B4 La1 (P4/mbm, No. 127) by r2SCAN -> unit cell volume 224.4 Å³, number of atoms in the cell 20
Al2 Ge3 Zr5 (R-3m, No. 166) by HSE06 -> unit cell volume (hexagonal axes) 635.8 Å³, number of formula units Z 3